- InGa7O12 (space group P-1), Ga on In's site, in the growth that favours it most: r²SCAN with HSE06 band edges defect formation enthalpy with the Fermi energy at midgap -0.05 eV
- β-In2S3, point defect Mg(In), Wyck. 8e, frac. coords 0 0.25 0.2, defect's lowest-energy growth limit: r²SCAN with HSE06 band edges defect formation enthalpy with the Fermi energy at midgap 0.62 eV
- LiN3 (space group C2/m), P on N's site, site 2d at 0 0.5 0.5, in equilibrium with the phases into which the crystal would decompose: r²SCAN with HSE06 band edges defect formation enthalpy with the Fermi energy at midgap 5.06 eV
- wurtzite-stannite SnZnCu2S4, point defect V(Sn), growth conditions giving the lowest defect formation energy: r²SCAN with HSE06 band edges defect formation enthalpy with the Fermi energy at midgap 3.52 eV
- AlAg2BSe4 (space group I-4, no. 82), point defect Be(B), growth conditions giving the lowest defect formation energy: r²SCAN with HSE06 band edges defect formation enthalpy with the Fermi energy at midgap -0.32 eV
- InMg2AgS4 (space group I-42m, no. 121), point defect Mg(In), growth conditions giving the lowest defect formation energy: r²SCAN with HSE06 band edges defect formation enthalpy with the Fermi energy at midgap 0.50 eV
- LiNbO3-type TaLiO3, point defect Ti(Ta), growth conditions giving the lowest defect formation energy: r²SCAN with HSE06 band edges defect formation enthalpy with the Fermi energy at midgap 0.32 eV
- spinel ZnIn2O4 (space group Fd-3m), interstitial In, in the growth that favours it most: r²SCAN with HSE06 band edges (remark: further charges may be stable) defect formation enthalpy with the Fermi energy at midgap -2.11 eV
- SnBe2GeP4 (space group I-4, no. 82), point defect C(P), growth conditions giving the lowest defect formation energy: r²SCAN with HSE06 band edges defect formation enthalpy with the Fermi energy at midgap 2.09 eV
- wurtzite GaSb (space group P6_3mc, no. 186), point defect C(Sb), growth conditions giving the lowest defect formation energy: r²SCAN+rVV10 with HSE06 band edges defect formation enthalpy with the Fermi energy at midgap 1.90 eV
- ZnTe (space group P6_3mc, no. 186), point defect N(Te), Wyckoff 2b, x = 1/3, y = 2/3, z = 0.47, at the chemical potential limit most favourable to the defect: r²SCAN+rVV10 with HSE06 band edges defect formation enthalpy with the Fermi energy at midgap 1.47 eV
- Ta3NaO8 (space group Ibam, no. 72), point defect H(i), growth conditions giving the lowest defect formation energy: r²SCAN with HSE06 band edges (remark: further charges may be stable) defect formation enthalpy with the Fermi energy at midgap 0.30 eV
- SnB2O3F2 (space group P31m, no. 157), point defect H(i), growth conditions giving the lowest defect formation energy: r²SCAN+rVV10 with HSE06 band edges (remark: further charges may be stable) defect formation enthalpy with the Fermi energy at midgap 2.24 eV
- SnLa2S5 (space group Pbam, no. 55), point defect S(Sn), growth conditions giving the lowest defect formation energy: r²SCAN with HSE06 band edges (remark: further charges may be stable) defect formation enthalpy with the Fermi energy at midgap 2.10 eV
- Ge2TeSe (space group R3m, no. 160), point defect F(Te), growth conditions giving the lowest defect formation energy: r²SCAN+rVV10 with HSE06 band edges defect formation enthalpy with the Fermi energy at midgap 0.84 eV
- cadmoselite (CdSe), point defect Ag(Cd), growth conditions giving the lowest defect formation energy: r²SCAN+rVV10 with HSE06 band edges (remark: further charges may be stable) defect formation enthalpy with the Fermi energy at midgap 0.65 eV